Li2SrSiO4 [P3121] by r²SCAN → phonon thermal conductivity κ_ph in the direction where it is highest, from the Boltzmann equation with r2SCAN at 300 K 3.90 W m⁻¹ K⁻¹
indium vanadate-III, +0.75% (100) biaxial strain by r²SCAN → lowest zone-center optical phonon frequency (negative if imaginary) 108.5 cm^-1, mean electronic dielectric constant ε_∞ 3.849, long-wavelength index of refraction (isotropic average) 1.962
molybdenite (molybdenum(IV) sulfide) [P63/mmc], N interstitial defect by HSE06 → zero-phonon line for hole capture in charge state -1 0.75 eV, Franck-Condon shift d_FC for capture of a hole by a center of charge -1 0.09 eV, mean phonon energy ħω for hole capture at q = -1 32 meV, lower-bound Huang-Rhys factor for capture of a hole by the defect with charge -1 2.7, classical barrier height E_b for nonradiative h⁺ capture at q = -1 1.25 eV, PL peak position for radiative hole capture by the -1 charge state 0.66 eV
Ba2GeSb2P2 [I212121] by r2SCANh → magnetization M 0.00 μB/atom
GaK3S3 [P21/c] by r2SCAN+rVV10 → mean Bader effective charge Q_B of K 0.81 e, mean Bader effective charge Q_B of Ga 1.26 e, mean Bader effective charge Q_B of S -1.23 e
Ta3Sb(PO4)6 [R3], at 300 K by r²SCAN → third- to second-order force ratio F_3/F_2 in percent at classical thermal displacements 13
AuPtPd2 [P4/mmm], keeping the Pd2CoAu lattice by HSE06 → average DOS within approximately ±0.2 eV of the Fermi level 0.890 states/eV per atom, Fermi velocity averaged over the Fermi surface 4.110 10⁵ m/s
IrPtTe4 [P2/m] by r2SCAN+rVV10 → Pt 5d partial density of states at the Fermi level per eV per Pt atom 0.088, Ir 5d partial density of states at the Fermi level per eV per Ir atom 0.21, Te 5s partial density of states at the Fermi level per eV per Te atom 0.009, Te 5p partial density of states at the Fermi level per eV per Te atom 0.26